DFT results

* NiOsAl2 [I4/mmm]: r²SCAN magnetic moment per atom 0.00 μB/atom
* tetragonal Ce1 Mg5 Ru4 [P4/m]: r²SCAN magnetic moment per atom 0.00 μB/atom
* CuAu-I ordered InGaAs2 [P-4m2]: r2SCAN+rVV10 magnetic moment per atom 0.00 μB/atom
* trigonal Ba1 S3 Zr2 [P3̄m1]: r2SCAN+rVV10 magnetic moment per atom 0.00 μB/atom
* monoclinic N4 Sr2 W1 Zn1 [P2₁/m]: r²SCAN magnetic moment per atom 0.00 μB/atom
* tetragonal Cs1 K4 O3 Rb1 [I4mm]: r²SCAN magnetic moment per atom 0.00 μB/atom
* rutile palladium dioxide: r²SCAN (remark: the magnetic order is undecided) magnetic moment per atom 0.05 μB/atom
* tetragonal H1 Hf2 Nb3 Ti2 [I4̄m2]: r²SCAN magnetic moment per atom 0.00 μB/atom
* monoclinic Cl4 Cr1 K1 Tl1 [P2₁]: r2SCAN+rVV10 magnetic moment per atom 0.00 μB/atom
* GeOsSe [P21/c]: r2SCAN+rVV10 magnetic moment per atom 0.00 μB/atom
* rhombohedral La3 Ru3 U1 [R3c]: r²SCAN magnetic moment per atom 0.00 μB/atom
* K4GaCr2F12 [I41md]: r2SCAN+U magnetic moment per atom 0.00 μB/atom
* tetragonal As2 Cu1 K2 Ru1 [P4̄m2]: r²SCAN magnetic moment per atom 0.00 μB/atom
* cubic lithium nitride: r²SCAN magnetic moment per atom 0.00 μB/atom
* Cr1 I1 P1, 2D sheet, two stacked monolayers, same orientation, phosphorus over hollow sites: rev-vdW-DF2 magnetic moment per atom 0.67 μB/atom
* tetragonal Ag2 Cl7 Rb3 [I4/mmm]: r2SCAN+rVV10 magnetic moment per atom 0.00 μB/atom